First-principles data

Task: estimate the r2SCAN+rVV10 with HSE06 band edges result for 1L-CdPSe₃/1L-In2Se3-tet (remark: this method failed a lab check: barrier for holes).
Answer: valence band step from CdPSe₃ to In₂Se₃-tet 0.733 eV

Task: estimate the r2SCAN+rVV10 with HSE06 band edges result for 1L-magnesium hydroxide/1L-tungsten disulfide (remark: this method failed a lab check: barrier for holes).
Answer: valence band step from Mg(OH)₂ to WS₂ -0.182 eV

Q: What does r2SCAN+rVV10 with HSE06 band edges give for 1L-PtSeTe/1L-PtSTe (remark: this method failed a lab check: barrier for holes)?
A: The valence band step from PtSeTe to PtSTe is -0.149 eV.

Task: estimate the r2SCAN+rVV10 with HSE06 band edges result for 1L-yttrium oxyiodide/1L-hafnium triselenide (remark: this method failed a lab check: barrier for holes).
Answer: valence band step from YOI to HfSe₃ 1.18 eV

Task: estimate the r2SCAN+rVV10 with HSE06 band edges result for 1L-tellurium dioxide/1L-gallium(II) sulfide (remark: this method failed a lab check: barrier for holes).
Answer: valence band step from TeO₂ to GaS -0.220 eV

Task: estimate the r2SCAN+rVV10 with HSE06 band edges result for 1L-bismuth oxychloride/1L-zirconium diselenide (remark: this method failed a lab check: barrier for holes).
Answer: valence band step from BiOCl to ZrSe₂ 2.16 eV

Task: estimate the r2SCAN+rVV10 with HSE06 band edges result for HfSeS on PdS2 (remark: this method failed a lab check: barrier for holes).
Answer: valence band step from HfSeS to PdS₂ -0.093 eV

Task: estimate the r2SCAN+rVV10 with HSE06 band edges result for MoS2 on BiOBr (remark: this method failed a lab check: barrier for holes).
Answer: valence band step from MoS₂ to BiOBr -1.84 eV

Q: What does r2SCAN+rVV10 with HSE06 band edges give for 1L-MoSTe/1L-gallium(II) sulfide (remark: this method failed a lab check: barrier for holes)?
A: The valence band step from MoSTe to GaS is -2.069 eV.